Simulation summary

According to r2SCAN, a (100) slab of Ca4Ti3O10 [No. 61] (top layer 3 O, then 2 O, from the bulk band edges) has a surface ionization potential of 6.4 eV.
At the HSE06 level, the (010) surface of AgSbSO2F6 [P21/c] (ending in O (out of SO) over F, F, O, S (out of SO) and 2 F, from the bulk band edges) shows a surface ionization potential of 9.2 eV.
According to HSE06, a (001) slab of RbSO2F (rubidium fluorosulfite) [No. 11] (top layer F, then S, from the bulk band edges) has a surface ionization potential of 7.2 eV.
According to HSE06, a (110) slab of PbBiVO5 [No. 12] (top layer Bi, then O, from the bulk band edges) has a surface ionization potential of 5.9 eV.
At the HSE06 level, the (100) surface of Ni3GeS4 [C2] (ending in S over S and 2 Ni, from the bulk band edges) shows a surface ionization potential of 6.1 eV.
At the r2SCAN+U level, a (21-30) slab of RbNiCl3 (rubidium nickel chloride) [No. 194] (top layer Cl, then Cl, Rb and Cl, from the bulk band edges) shows a surface ionization potential of 7.1 eV.
According to r2SCAN, the (001) surface of KCu3O4 [P4/mmm] has a surface ionization potential of 3.5 eV.
According to r2SCAN, a (010) slab of Al3BN4 [No. 8] (top layer Al3BN4, then Al3BN4, from the bulk band edges) has a surface ionization potential of 5.7 eV.
According to HSE06, a (001) slab of K2NiF4-type barium orthostannate (top layer O, then Ba, from the bulk band edges) has a surface ionization potential of 4.7 eV.
At the HSE06 level, a (100) slab of GaAlTeO6 [No. 102] (top layer 3 O, then GaAlTe, from the bulk band edges) shows a surface ionization potential of 9.6 eV.
At the r2SCAN level, a (100) slab of Ag2CuTaTe4 [No. 111] shows a surface ionization potential of 4.5 eV.
According to rVV10, a 2D sheet of SnAt2 [No. 186] (3-layer) has a surface ionization potential of 5.4 eV.
At the r2SCAN+rVV10 level, a (110) slab of CdIn2GeAs4 [No. 121] (top layer CdGeAs2, then As, from the bulk band edges) shows a surface ionization potential of 5.1 eV.
According to r2SCAN+rVV10, a (110) slab of ordered Mg0.125Cd0.875Te [No. 216] (top layer MgCd3Te4, then Cd4Te4, from the bulk band edges) has a surface ionization potential of 5.6 eV.
According to r2SCAN+rVV10, a (11-1) slab of SrGeS3 [No. 12] (top layer S, then S and GeS, from the bulk band edges) has a surface ionization potential of 6.1 eV.
At the HSE06 level, a (11-1) slab of AgGaTeSe [No. 9] (top layer Ag, then Se, from the bulk band edges) shows a surface ionization potential of 5.4 eV.
According to r2SCAN, a (100) slab of GaRuSbO6 [No. 102] (top layer 3 O, then GaRuSb, from the bulk band edges) has a surface ionization potential of 7.0 eV.
According to r2SCAN+rVV10, a (110) slab of Cs2PtCl4 (cesium tetrachloroplatinate) [No. 123] (top layer half a layer of Cs, then Cl, from the bulk band edges) has a surface ionization potential of 4.5 eV.
According to r2SCAN, a (100) slab of monoclinic Gd2MoO6 (top layer O, then O and Gd, from the bulk band edges) has a surface ionization potential of 6.1 eV.
At the HSE06 level, a (11-20) slab of ZrHgS2 [No. 166] (film thickness 5.4 Å) shows a surface ionization potential of 5.3 eV.
According to r2SCAN, a (10-1) slab of Ca2Mg2As3 [No. 12] (top layer Mg, then CaAs2, from the bulk band edges) has a surface ionization potential of 3.6 eV.
According to HSE06, a (001) slab of SrBi6O4(PO4)4 [No. 2] (top layer Bi, then O, from the bulk band edges) has a surface ionization potential of 6.6 eV.
According to r2SCAN, the (100) surface of Sb2O5 [C2/c] (ending in O over Sb, from the bulk band edges) has a surface ionization potential of 8.1 eV.
At the MGGAC level, a (11-20) slab of LiSbO3 (lithium antimonate) [No. 167] (film thickness 5.2 Å) shows a surface ionization potential of 7.7 eV.